Calculated properties

According to r2SCAN+rVV10, InSbTe3 (R-3m) has an enthalpy of formation of -0.26 eV atom⁻¹. According to r2SCAN+rVV10, a neutral vacancy on the O sublattice (VO) (next to 2 Fe) in Ba3MgFe2O9 (P-3m1, #164) (30-atom cell, chemical potentials of the pure elements) has a formation energy E_f of 1.04 eV. At the r2SCAN+U shifted to the HSE06 gap level, Na3Ca2WO6 (C2/m, #12) shows a calculated absorption edge offset above Eg of 0.20 eV, a lowest photon energy with direct absorption coefficient α_dir ≥ 10 μm⁻¹ of 4.56 eV, an α_dir(589 nm) of 2.0 per μm and a theoretical maximum power conversion efficiency of a 0.5 μm thick solar cell from direct absorption of 7.1 %. At the r2SCAN+D4 level, SbSe (R-3m, #166) shows a theoretical density of 6.15 g/cm3, a decomposition energy ΔEd (compound minus competing phases) of 107 meV/atom and a DOS at the Fermi level of 0.65 per eV per atom. According to DFT (r2SCAN), Ta2Al5Ge5 (Cmcm) has a DOS at EF with SOC of 0.19 per eV per atom. At the DFT (r2SCAN) level, GdAgTe2 (P-421m) (temperature: 300, grain: 20) (remark: without scattering by spins) shows a lattice contribution to the thermal conductivity at 300 K, maximized over direction (Boltzmann equation, r2SCAN functional) of 0.98 W/(m·K), a mean κ_lat at 300 K with no phonon–isotope scattering (r2SCAN phonon BTE) of 0.98 W/(m·K), a κL along a at 300 K (BTE, r2SCAN) of 0.98 W/(m·K), a lattice contribution to the thermal conductivity along b at 300 K (Boltzmann transport, r2SCAN meta-GGA) of 0.98 W/(m·K) and a phonon thermal conductivity along the c axis at 300 K from r2SCAN Boltzmann transport calculations of 0.97 W/(m·K). At the DFT (r2SCAN) level, TlCrRuO6 (P312, #149) shows an electron DOS mass mde of 3.6 mₑ, a Nc at 300 K of 1.7e+20 per cm³, a splitting between the lowest CB and the next like-spin CB of 0.42 eV, a hole effective mass mp* of 2.0 mₑ, a density-of-states mass md* for holes of 2.5 mₑ and an effective density of states in the valence band at 300 K of 9.8e+19 per cm³. At the DFT (r2SCAN) level, Tc3Al on a-ZrO2 (remark: a learned potential made the glass) shows a vacuum work function of the separated metal slab of 4.21 eV and a work of separation with slabs frozen at the interface geometry of 2.43 J m⁻². At the DFT (r2SCAN) level, MgPt3B (C2, #5) shows a DOS at EF with SOC of 0.27 per eV per atom and an E_coh (SOC) of 5.23 eV atom⁻¹. At the SevenNet-l3i5 (machine-learned potential) level, Pd2Pb (P63/mmc, #194) (+1% (0001) biaxial strain) shows a volume of 18.8 Å³ per atom. According to DFT (r2SCAN), Sr2SnO (1 5 0) (Cmcm, #63) has an E_surf of 0.67 J m⁻². At the DFT (r2SCAN) level, In2Tl2Al3P7 (R3m, #160) shows a theoretical density of 4.660 g/cm3, a nearest-neighbor distance averaged over all atoms of 2.457 Å, a unit-cell parameter a of 4.062 Å, a c-axis lattice parameter of 70.04 Å and a mean P-site bond distance (CN = 4) of 2.494 Å.